Calculations on ErCoC [P4₂/mmc] with PBEsol yield a volume of the unit cell (6 atoms) of 85.08 Å³.
With r2SCAN, we obtain for Ca₃AlN₃ [P6₃/m] a unit cell volume (14 atoms) of 223.9 Å³ and a volume per atom of 15.99 Å³.
With r2SCAN, we obtain for Ba3AgAu3 [Imm2] a unit cell volume (14 atoms) of 449.5 Å³.
With r2SCAN, we obtain for RuCo₂NiSi₈ [Cm] a unit cell volume of 316.0 Å³ and a number of atoms in the cell of 24.
With SCAN+rVV10, we obtain for AgSb₂Se₄ [R3̄m] a conventional cell volume (hexagonal axes) of 522.4 Å³ and a number of atoms in the cell of 21.
With CAM-B3LYP, we obtain for hexagonal LiO [P63/mmc] a volume of the unit cell of 63.12 Å³, a number of atoms in the cell of 8 and a volume per atom of 7.891 Å³.
With HSE06, we obtain for MgCdSi₂SbAs₃ [P1] a unit cell volume (8 atoms) of 201.4 Å³ and a volume per atom of 25.18 Å³.
Calculations on InNiO₃ [P4mm] with PET-OMat-S (machine-learned potential) (remark: not the ground state) yield a volume of the unit cell of 60.36 Å³ and a number of formula units Z of 1.